DFT results

We ran HSE06+SOC on negative charge carriers (e⁻) in SeS (selenium monosulfide) in P1 and found that its highest power factor normalised by the relaxation time at room temperature is 13 ×10¹⁰ W/(m K² s), its highest power factor normalised by the relaxation time at 600 K is 39 ×10¹⁰ W/(m K² s) and its highest power factor normalised by the relaxation time at 900 K is 61 ×10¹⁰ W/(m K² s).